First-principles data

In experiments on MoB2 (P6/mmm), the density is 7.78 g/cm³ (AlB2 type, X-ray density) and a = 3.05, c = 3.11 Å (C32). alpha-MoB2 [P6/mmm] was studied in GGA-PBEsol, where its density equals 7.546 g/cm³, its mean distance to the nearest neighbour equals 1.959 Å, its lattice constant a equals 3.017 Å, its lattice constant c equals 3.282 Å and its mean distance from the Mo site to its 12 nearest neighbours equals 2.393 Å.
Within LDA (VWN), Al replacing Ge (Al_Ge) in a sheet of germanium selenide (GeSe) (Al doping level: 25%) (remark: doubtful) is found to have a net spin moment of the cell of 0.248 μB and a largest spin moment on one atom of 0.059 μB.
Within r²SCAN, SrRhAs [P213, No. 198] is found to have a volume of 23.2 Å³ per atom.
Within HSEsol, half-Heusler ScAuSn [F-43m, No. 216] (P = 1.5 GPa) is found to have a calculated band gap of 0.33 eV.
Within GW (G0W0@PBE), antifluorite beryllium carbide (P = 20 GPa) is found to have a calculated band gap of 2.02 eV.
Na2AgBi [P4/mmm, No. 123] was studied in r2SCAN+rVV10, from the optical spectrum, where its plasma energy of the free electrons equals 6.42 eV.
Within r²SCAN, Cs2Pt3Se4 [Fmmm] is found to have a net magnetic moment of 0.00 μB per atom.
BaLi [Pm-3m] was studied in PET-OMAD-S (machine-learned potential), where its shear modulus (Hill average) equals 6.31 GPa, its Young's modulus (Hill average) equals 15.53 GPa, its highest zone-centre vibration of the computed cell equals 216.5 cm⁻¹, its energy of mixing from Ba and Li in the Im-3m structure equals 40.30 meV/atom, its Poisson's ratio (Hill average) equals 0.232 and its longitudinal speed of sound in a polycrystal equals 2.472 km/s.
Within r²SCAN, NbSiAs [P4/nmm, No. 129] (+2% biaxial strain in (001), no Poisson relaxation) is found to have a resistivity times mean free path, ρλ (along c) of 51.83 10⁻¹⁶ Ω m², an energy relative to the unstrained cell of 15.11 meV/atom and a mean in-plane stress, positive in tension of 7.121 GPa.
A neutral vacancy on the Ta sublattice (V_Ta) in Ta2NbC3 [Immm, No. 71] (30-atom cell, chemical potentials of the pure elements) was studied in LDA (remark: doubtful: it includes the strain energy of another functional's geometry), where its formation energy equals 4.91 eV.
RbPrTe4 [P4/nbm, No. 125] was studied in GGA-PBE, where its density equals 5.35 g/cm³ and its energy above competing phases equals -1 meV/atom.
Within HSE06@PBE, BaMg2Sb2 [P-3m1, No. 164] (under biaxial strain of +0.8% in the (0001) plane) is found to have a calculated smallest direct gap of 2.035 eV.